Simulation summary

r²SCAN+rVV10 shifted to the HSE06 gap run on rubidium copper zinc selenide (RbCuZnSe₂) (Cmme, No. 67) finished: real part of the refractive index for E ∥ a at 589 nm = 2.43, refractive index along the b axis at 589 nm = 2.31, nc(589 nm) = 2.42
r²SCAN+rVV10 shifted to the HSE06 gap run on Ag₂HgGeTe₃S (Cm, No. 8) finished: refractive index at 589 nm for light polarized at 3° to a = 3.12, refractive index n for 589 nm light polarised almost normal to the a–b plane = 3.71, refractive index along the b axis at 589 nm = 3.67
r²SCAN+rVV10 shifted to the HSE06 gap run on K₅SbO₄Br₂ (Amm2, No. 38) finished: real part of the refractive index for E ∥ a at 589 nm = 1.68, refractive index along the b axis at 589 nm = 1.68, nc(589 nm) = 1.69
r²SCAN+rVV10 shifted to the HSE06 gap run on CsRbAsH (Cm) finished: refractive index n for 589 nm light polarised almost normal to the a–b plane = 2.36, refractive index at 589 nm for light polarized at 7° to a = 2.48, refractive index along the b axis at 589 nm = 2.75
r²SCAN+U shifted to the HSE06 gap run on ZnNiP2O7 (P21/c) finished: refractive index n for 589 nm light polarised almost normal to the a–b plane = 1.70, refractive index at 589 nm for light polarized at 8° to a = 1.72, refractive index along the b axis at 589 nm = 1.73
r²SCAN+rVV10 shifted to the HSE06 gap run on BaInBrCl₂ (P2₁/m, No. 11) finished: refractive index along the b axis at 589 nm = 2.01, refractive index at 589 nm at 24° to the c axis = 2.01, refractive index at 589 nm for light polarized at 28° to a = 2.05
r²SCAN+rVV10 shifted to the HSE06 gap run on C11H14Cl3NO6 (P21) finished: refractive index at 589 nm at 36° to the c axis = 1.62, refractive index at 589 nm for light polarized at 27° to a = 1.64, refractive index along the b axis at 589 nm = 1.67
r²SCAN+rVV10 shifted to the HSE06 gap run on barium zirconium selenide (Ba₂ZrSe₄) (I4/mmm, No. 139) finished: n(E ⊥ c) at 589 nm = 3.33, nc(589 nm) = 3.41
r²SCAN+rVV10 shifted to the HSE06 gap run on C₇H₁₄Cl₂N₄O₂Zn (P1̄, No. 2) finished: index of refraction at 25° to the b-axis for a wavelength of 589 nm = 1.57, refractive index at 589 nm for light polarized at 43° to a = 1.70, refractive index at 589 nm at 49° to the c axis = 1.72
r²SCAN+U shifted to the HSE06 gap run on thallium bismuth manganese oxide (TlBiMn₂O₆) (R3, No. 146) finished: n(E ⊥ c) at 589 nm = 1.57, nc(589 nm) = 1.34
r²SCAN shifted to the HSE06 gap run on CaBO₂(OH) (P2₁, No. 4) finished: refractive index at 589 nm for light polarized at 25° to a = 1.57, refractive index at 589 nm at 21° to the c axis = 1.63, refractive index along the b axis at 589 nm = 1.67; vs measured: CaBO2(OH) (phase not stated): refractive index = 1.658 (at 589 nm, greatest principal value)
r²SCAN+U shifted to the HSE06 gap run on Cs2VF6 (Cmcm) finished: real part of the refractive index for E ∥ a at 589 nm = 1.57, refractive index along the b axis at 589 nm = 1.59, nc(589 nm) = 1.55
r²SCAN+U shifted to the HSE06 gap run on Ti₃VSb₂(PO₄)₆ (R3, No. 146) finished: n(E ⊥ c) at 589 nm = 1.75, nc(589 nm) = 1.55
r²SCAN shifted to the HSE06 gap run on CsSrRhF6 (Imma) finished: real part of the refractive index for E ∥ a at 589 nm = 1.63, refractive index along the b axis at 589 nm = 1.58, nc(589 nm) = 1.57
r²SCAN shifted to the HSE06 gap run on TlNpSbO₆ (Imma, No. 74) finished: real part of the refractive index for E ∥ a at 589 nm = 2.12, refractive index along the b axis at 589 nm = 2.16, nc(589 nm) = 2.12
r²SCAN+U shifted to the HSE06 gap run on barium manganese vanadium oxide (BaMn₂V₂O₈) (R3̄, No. 148) finished: n(E ⊥ c) at 589 nm = 2.20, nc(589 nm) = 2.19